{"formula": "orthorhombic DyAgSe2", "sg": "P212121, No. 19", "xc": "r²SCAN", "largest longitudinal e [C/m²]": 0.04, "largest longitudinal d [pC/N]": 0.8, "largest shear d [pC/N]": 4.9, "size of hydrostatic d [pC/N]": 0.0, "largest longitudinal g [mV m/N]": 5.7, "largest thickness coupling k2 [%]": 0.0}
{"formula": "monoclinic MgIn2Te2Se2", "sg": "C2, No. 5", "xc": "r²SCAN+rVV10 and r²SCAN", "largest longitudinal e [C/m²]": 0.24, "largest longitudinal d [pC/N]": 5.2, "largest shear d [pC/N]": 9.3, "size of hydrostatic d [pC/N]": 0.6, "largest longitudinal g [mV m/N]": 58.5, "largest thickness coupling k2 [%]": 1.0}
{"formula": "La3(TeO6)(BO3)", "sg": "P63", "xc": "r²SCAN", "largest longitudinal e [C/m²]": 0.17, "largest longitudinal d [pC/N]": 0.9, "largest shear d [pC/N]": 2.9, "size of hydrostatic d [pC/N]": 1.1, "largest longitudinal g [mV m/N]": 7.5, "largest thickness coupling k2 [%]": 0.1}
{"formula": "MgCdTe2", "sg": "Pm", "xc": "r²SCAN+rVV10 and r²SCAN", "largest longitudinal e [C/m²]": 0.05, "largest longitudinal d [pC/N]": 2.0, "largest shear d [pC/N]": 4.5, "size of hydrostatic d [pC/N]": 0.9, "largest longitudinal g [mV m/N]": 30.0, "largest thickness coupling k2 [%]": 0.1}
{"formula": "monoclinic In2Te2Se", "sg": "Cc, No. 9", "xc": "r²SCAN+rVV10 and r²SCAN", "largest longitudinal e [C/m²]": 0.31, "largest longitudinal d [pC/N]": 7.6, "largest shear d [pC/N]": 11.4, "size of hydrostatic d [pC/N]": 3.1, "largest longitudinal g [mV m/N]": 77.1, "largest thickness coupling k2 [%]": 1.9}
{"formula": "tetragonal Al2SbP", "sg": "P-4m2, No. 115", "xc": "r²SCAN+rVV10 and r²SCAN", "largest longitudinal e [C/m²]": 0.08, "largest longitudinal d [pC/N]": 0.7, "largest shear d [pC/N]": 1.4, "size of hydrostatic d [pC/N]": 0.0, "largest longitudinal g [mV m/N]": 7.8, "largest thickness coupling k2 [%]": 0.0}
{"formula": "KMgP3O9", "sg": "P-6c2", "xc": "r²SCAN", "largest longitudinal e [C/m²]": 0.06, "largest longitudinal d [pC/N]": 0.6, "largest shear d [pC/N]": 1.2, "size of hydrostatic d [pC/N]": 0.0, "largest longitudinal g [mV m/N]": 13.1, "largest thickness coupling k2 [%]": 0.1}
{"formula": "rhombohedral K2TiSi3O9", "sg": "R3, No. 146", "xc": "r²SCAN", "largest longitudinal e [C/m²]": 0.57, "largest longitudinal d [pC/N]": 6.7, "largest shear d [pC/N]": 11.5, "largest longitudinal g [mV m/N]": 69.5, "largest thickness coupling k2 [%]": 3.2, "largest shear thickness coupling k2 [%]": 4.6}